Computed values

PBEsol predicts that VCrPt4 [Pmmm] has a unit cell volume (Z = 1) of 83.92 Å³ and a volume per atom of 13.99 Å³.
PBE predicts that La2Ni9B6 [R-3m] has a unit cell volume (hexagonal axes, 51 atoms) of 613.5 Å³.
PBEsol gives Li3Hf2ZrSe6 [P-31m] a unit cell volume of 230.2 Å³ and a number of formula units Z of 1.
PET-OMat-S (machine-learned potential) predicts that ZnCu2Al2S6 [P1] has a unit cell volume (Z = 1) of 222.4 Å³.
r2SCAN+rVV10 predicts that CoSeBr [C2/m] has a unit cell volume of 248.1 Å³, a number of formula units Z of 4 and a volume per atom of 20.67 Å³.
HSE06 predicts that Cu2B2TeSe3 [P21] has a unit cell volume of 291.4 Å³ and a number of formula units Z of 2.
rev-vdW-DF2 predicts that Sn2SSe [Pmc21] has a unit cell volume of 209.0 Å³ and a number of formula units Z of 2.
PET-OMat-S (machine-learned potential) gives SnTe [R3m] a unit cell volume (hexagonal axes) of 199.2 Å³ and a number of formula units Z of 3.
PBEsol predicts that NiAs-type SnCu [P63/mmc] has a unit cell volume (Z = 2) of 73.17 Å³.
HSE06 predicts that Mo6AlSi [Pm-3] has a unit cell volume (Z = 1) of 116.9 Å³.
MACE-MPA-0+D3(BJ) (machine-learned potential) predicts that ZnSe [R3m] has a unit cell volume (hexagonal axes) of 549.1 Å³ and a number of formula units Z of 12.
r²SCAN predicts that Sc12Ni5Bi [Immm] has a unit cell volume (36 atoms) of 718.2 Å³.
BEEF-vdW gives Ca2ScTaO6 [I4/m] a unit cell volume (20 atoms) of 255.6 Å³.
HSE06 gives Pb3CdTe4 [C2/m] a unit cell volume of 526.1 Å³ and a number of formula units Z of 2.
HSE06+D3 predicts that C4H12Br4FeN [F-43m] has a unit cell volume of 1361 Å³ and a number of formula units Z of 4.
optB86b-vdW gives zinc-blende CuCl [F-43m] a unit cell volume of 154.5 Å³, a number of formula units Z of 4 and a volume per atom of 19.31 Å³.
LDA gives ZrO2 [Pca21] a unit cell volume of 132.1 Å³ and a number of atoms in the cell of 12.
r²SCAN predicts that LaRuSi [P4/nmm] has a unit cell volume of 129.7 Å³ and a number of atoms in the cell of 6.
MACE-MPA-0+D3(BJ) (machine-learned potential) gives BS [P-3m1] a unit cell volume of 53.89 Å³, a number of atoms in the cell of 4 and a volume per atom of 13.47 Å³.
PET-OMat-S (machine-learned potential) predicts that AgInSn [F-43m] has a unit cell volume of 303.6 Å³ and a number of formula units Z of 4.
r2SCAN+U gives Fe2O3 [Pc] a unit cell volume of 880.0 Å³ and a number of formula units Z of 16.
SevenNet-0 (machine-learned potential) gives Pb2HfO4 [I4/mmm] a unit cell volume (Z = 2) of 222.1 Å³.
MACE-MPA-0 (machine-learned potential) predicts that ordered TiPtGe0.5Si0.5 [R3m] has a unit cell volume (hexagonal axes, 36 atoms) of 631.5 Å³.
PBEsol predicts that HgMg3Se3Te [P3m1] has a unit cell volume of 226.1 Å³ and a number of formula units Z of 1.
r²SCAN predicts that Ca7LaW7SbO32 [P-4] has a unit cell volume of 629.8 Å³ and a number of atoms in the cell of 48.
r2SCAN+D3(BJ) gives Ga8TeSe4S3 [P3m1] a unit cell volume of 384.5 Å³ and a number of formula units Z of 1.
HISS gives Ta2RuRhGaAl [Amm2] a unit cell volume of 179.0 Å³, a number of atoms in the cell of 12 and a volume per atom of 14.92 Å³.
r²SCAN gives SrIr2O6 [P-31m] a unit cell volume of 126.5 Å³ and a number of atoms in the cell of 9.
OFR2 gives LaRh2GaGe [I4mm] a unit cell volume (Z = 2) of 183.7 Å³.
rVV10 predicts that NbPtS3Se [P3m1] has a unit cell volume (6 atoms) of 122.0 Å³.
r2SCAN+U predicts that K2NaCrF6 [Fm-3m] has a unit cell volume of 559.2 Å³ and a number of formula units Z of 4.
r²SCAN gives MgBeAsH [P3m1] a unit cell volume of 52.00 Å³ and a number of atoms in the cell of 4.